Simulation summary

K3Sb2 (C2/c, monoclinic) by r²SCAN+rVV10 => V_zz at the Sb nucleus 27.3 ×10²¹ V/m², EFG asymmetry parameter η at the Sb site 0.22, abs(C_Q) for Sb 358 MHz, highest nuclear quadrupole resonance frequency of antimony 106 MHz
Ac3MnGa2O9 (C2/m, monoclinic) by r²SCAN+U => V_zz at the Mn nucleus -5.05 ×10²¹ V/m², EFG asymmetry parameter η at the Mn site 0.04, abs(C_Q) for Mn 40.3 MHz, highest nuclear quadrupole resonance frequency of manganese 12.1 MHz, V_zz at the Ga nucleus -2.75 ×10²¹ V/m², EFG asymmetry parameter η at the Ga site 0.05
RuRhP (Pnma, orthorhombic) by r2SCAN => V_zz at the Ru nucleus -2.28 ×10²¹ V/m², EFG asymmetry parameter η at the Ru site 0.76, abs(C_Q) for Ru 25.4 MHz, highest nuclear quadrupole resonance frequency of ruthenium 6.98 MHz, V_zz at the Rh nucleus 3.38 ×10²¹ V/m², EFG asymmetry parameter η at the Rh site 0.63
FrLiPbO3 (P21/m, monoclinic) by r2SCAN => V_zz at the Pb nucleus 30.0 ×10²¹ V/m², EFG asymmetry parameter η at the Pb site 0.96